{"formula": "Sr3Sb2O", "sg": "Pbam", "xc": "r2SCAN+rVV10", "ΔE_hull [meV/atom]": 45, "cohesion energy [eV/atom]": 4.13, "density ρ [g/cm³]": 5.00, "ΔEf with SOC [eV/atom]": -1.749}
{"formula": "SrAu2Br8", "sg": "I422", "xc": "r2SCAN+rVV10", "magnitude of the Br quadrupole coupling constant [MHz]": 442, "position of the highest-frequency peak in the bromine NQR spectrum [MHz]": 223}
{"formula": "AcAlSeO6", "sg": "P312", "xc": "DFT-r2SCAN", "electron DOS mass mde [m0]": 0.60, "electron effective density of states (Nc) at 300 K [per cm³]": 1.2e+19, "gap to the next-higher conduction band [eV]": 3.62, "hole mass [m0]": 3.0, "hole density-of-states effective mass [m0]": 10, "valence band effective density of states Nv at 300 K [per cm³]": 8.5e+20}
{"formula": "Cu2CdGeTe3S", "sg": "Cm", "xc": "r2SCAN with spin–orbit coupling", "remark": "The undoped crystal's own electrons and holes change the coefficient by 10 μV/K or more up to 10¹⁸ per cm³ at 300 K, up to 10¹⁹ at 600 K and up to 10²⁰ at 900 K, and the second set's often at heavier doping and lower temperature too. Those values, of which some even have their sign reversed, hang on the gap, and on giving electrons and holes the same relaxation time. r2SCAN usually makes a gap too narrow. HSE06 gives these bands a gap of 0.66 eV", "ni(300 K) [per cm³]": 2.6e+17, "ni(600 K) [per cm³]": 3.9e+18, "ni(900 K) [per cm³]": 1.5e+19}
{"formula": "Y3Al5O12(110) with a TaP(101) overlayer", "xc": "r2SCAN+rVV10", "closest atomic contact across the interface [angstrom]": 1.68, "interface dipole Δ [eV]": 1.36}
{"formula": "La2MnIr4Ge3", "sg": "P-4m2", "xc": "DFT-r2SCAN", "La 5d orbital occupancy per atom": 2.1, "occupied La 5d band centre relative to EF [eV]": -2.93, "La 4f orbital occupancy per atom": 0.2, "occupied La 4f band centre relative to EF [eV]": -2.11, "Mn 3d orbital occupancy per atom": 5.5, "occupied Mn 3d band centre relative to EF [eV]": -3.00}
{"formula": "Zr3TiP2Se4", "sg": "Pm", "xc": "r2SCAN+D3(BJ)", "lowest zone-centre optic mode frequency (negative when imaginary) [cm⁻¹]": 90.08}
{"formula": "ordered SrTe0.25S0.75", "sg": "R-3m", "xc": "r2SCAN+rVV10", "constant-volume specific heat capacity at 298 K [J/(g K)]": 0.332}
{"formula": "Y6PtAg5", "sg": "Cmmm", "xc": "DFT-r2SCAN", "electronic DOS at the Fermi energy [per eV per atom]": 0.57}
{"formula": "Sr4MnF10", "sg": "I4/m", "xc": "r2SCAN+U", "Mn 3d orbital occupancy per atom": 5.1, "barycentre of the filled part of the Mn 3d band referenced to the valence band edge Ev [eV]": -1.10, "F 2p orbital occupancy per atom": 5.8, "barycentre of the filled part of the F 2p band referenced to the valence band edge Ev [eV]": -2.47}
{"formula": "a-HfSiO (atomic ratio Hf:Si:O = 16.7:16.7:66.7)", "case": "Cl dopant on an O site, site-averaged", "xc": "DFT-r2SCAN", "remark": "the same calculation in HSE06 failed its lab check; a learned potential made the glass", "(+1/0) level relative to the valence band maximum [eV]": 4.05, "(0/-1) level relative to the valence band maximum [eV]": 2.81, "(+1/-1) level relative to the valence band maximum [eV]": 3.43}
{"formula": "Sc2FeAg", "sg": "P4/mmm", "xc": "DFT-r2SCAN", "volume [Å³ per atom]": 18.1}
{"formula": "Tl2HfBr2Cl4", "sg": "C2/m", "xc": "DFT-HSE06", "computed minimum direct energy gap [eV]": 4.66, "computed electronic band gap Eg with SOC included [eV]": 4.38, "computed minimum vertical band gap in the presence of SOC [eV]": 4.48}
{"formula": "Mg2CdO3", "sg": "P-3m1", "xc": "DFT-r2SCAN", "magnetic moment per atom [μB/atom]": 0.00}
{"formula": "Sr2Pd4CuP3", "sg": "P-4m2", "xc": "DFT-r2SCAN", "imaginary part of the dielectric constant due to interband transitions at 0.5 eV": 31, "imaginary part of the dielectric constant due to interband transitions at 0.75 eV": 24, "imaginary part of the dielectric constant due to interband transitions at 1 eV": 22, "imaginary part of the dielectric constant due to interband transitions at 1.25 eV": 15, "imaginary part of the dielectric constant due to interband transitions at 1.5 eV": 16, "imaginary part of the dielectric constant due to interband transitions at 2 eV": 12}
{"formula": "Si3GeSn2", "sg": "I-4m2", "xc": "GFN1-xTB (tight binding)", "second-order elastic constant C44 [GPa]": 32.43, "VRH Poisson's ratio": 0.328, "Vickers hardness predicted by an empirical model [GPa]": 4.134, "longitudinal wave velocity of the polycrystalline aggregate [km/s]": 5.027, "polycrystalline transverse sound velocity [km/s]": 2.541, "Debye temperature ΘD from the average sound velocity [K]": 287.3}
{"formula": "Pt8In2P", "sg": "P4/mmm", "xc": "DFT-r2SCAN", "imaginary part of the dielectric constant due to interband transitions at 3 eV": 14, "imaginary part of the dielectric constant due to interband transitions at 5 eV": 7.5}
{"formula": "MgHf3N", "sg": "Pm-3m", "xc": "PET-OMAD-S (machine-learned potential)", "remark": "without LO-TO splitting", "maximum zone-center phonon frequency (no LO-TO splitting) [cm⁻¹]": 560}
{"formula": "Zr3Zn3N", "sg": "Fd-3m", "case": "Au as a dilute alloying solute", "xc": "DFT-r2SCAN", "remark": "it replaces Zn; with a chemical potential of -0.44 eV for the replaced atom", "solution energy E_sol (elemental solute reference) [eV]": -1.01}
{"formula": "V3CoRh2", "sg": "Cmmm", "xc": "DFT-r2SCAN", "zz component of the Co electric-field-gradient tensor in its principal axis system [×10²¹ V/m²]": 0.66, "cobalt electric field gradient (EFG) asymmetry parameter": 0.13, "magnitude of the Co quadrupole coupling constant [MHz]": 6.73, "position of the highest-frequency peak in the cobalt NQR spectrum [MHz]": 1.44}
{"formula": "Ti2IrSi3", "sg": "P4/mmm", "xc": "TM", "density of states N(E) averaged over approximately EF ± 0.2 eV [states/eV per atom]": 0.504}
{"formula": "silver zinc phosphate", "sg": "P2_1/c", "xc": "r2SCAN with spin–orbit coupling", "r2SCAN gap with SOC [eV]": 2.23}
{"formula": "tetragonal GeO2(100) with a GeSb2Te4(0001) overlayer", "xc": "r2SCAN+rVV10", "W_sep [J/m^2]": 0.249, "closest atomic contact across the interface [angstrom]": 3.15, "interface dipole Δ [eV]": -0.872}
{"formula": "KRu(PO4)2", "sg": "P-1", "case": "99Ru Mössbauer spectrum", "xc": "DFT-r2SCAN", "Ru Mössbauer shift δ (w.r.t. Ru metal) [mm/s]": -0.01, "quadrupole coupling eQV_zz at the Ru site [mm/s]": 0.21, "zz component of the Ru electric-field-gradient tensor in its principal axis system [×10²¹ V/m²]": 2.65, "ruthenium electric field gradient (EFG) asymmetry parameter": 0.56}
{"formula": "Zr4MoGe3", "sg": "P-31m", "case": "(2-1-12) surface", "xc": "DFT-r2SCAN", "surface energy σ [J/m^2]": 1.95}
{"formula": "Hf2MnCu", "sg": "P4/mmm", "xc": "DFT-r2SCAN", "magnitude of the Mn quadrupole coupling constant [MHz]": 3.18, "position of the highest-frequency peak in the manganese NQR spectrum [MHz]": 0.954, "zz component of the Cu electric-field-gradient tensor in its principal axis system [×10²¹ V/m²]": -1.03, "copper electric field gradient (EFG) asymmetry parameter": 0.00, "magnitude of the Cu quadrupole coupling constant [MHz]": 5.46, "position of the highest-frequency peak in the copper NQR spectrum [MHz]": 2.73}
{"formula": "ordered Hg0.5Zn0.5Te", "sg": "P-4m2", "case": "biaxial ε∥ = -3%, (001) plane", "xc": "DFT-PBEsol", "lowest zone-centre optic mode frequency (negative when imaginary) [cm⁻¹]": 25.14, "directionally averaged lattice thermal conductivity κL at 300 K [W m-1 K-1]": 1.998, "in-plane (⊥ c) lattice thermal conductivity at 300 K [W m-1 K-1]": 2.125, "c-axis lattice thermal conductivity at 300 K [W m-1 K-1]": 1.742, "κl,avg (300 K, no isotope scattering) [W m-1 K-1]": 2.013}
{"formula": "RhPt2Bi4", "sg": "C2/m", "xc": "DFT-r2SCAN", "zz component of the Rh electric-field-gradient tensor in its principal axis system [×10²¹ V/m²]": -1.78}
{"formula": "In3Te2", "sg": "R-3m", "xc": "r2SCAN, with independent particles", "film extinction coefficient at 248 nm": 2.08, "n (film, λ = 248 nm)": 1.06}
{"formula": "Mg2Rh3Ga2", "sg": "C2/m", "xc": "DFT-r2SCAN", "rhodium 4d density of states at the Fermi energy per eV per rhodium atom": 0.48, "gallium 4s density of states at the Fermi energy per eV per gallium atom": 0.051, "gallium 4p density of states at the Fermi energy per eV per gallium atom": 0.39}
{"formula": "SrAgSb", "sg": "P63/mmc", "xc": "r2SCAN+rVV10", "zz component of the Sr electric-field-gradient tensor in its principal axis system [×10²¹ V/m²]": 0.21, "strontium electric field gradient (EFG) asymmetry parameter": 0.00, "magnitude of the Sr quadrupole coupling constant [MHz]": 1.54, "position of the highest-frequency peak in the strontium NQR spectrum [MHz]": 0.257, "zz component of the Ag electric-field-gradient tensor in its principal axis system [×10²¹ V/m²]": 16.1, "silver electric field gradient (EFG) asymmetry parameter": 0.00}
{"formula": "Pb6AmF15", "sg": "R3m", "xc": "DFT-r2SCAN", "mean Pb Bader volume [Å3]": 20.7, "mean Am Bader volume [Å3]": 16.6, "mean F Bader volume [Å3]": 14.2}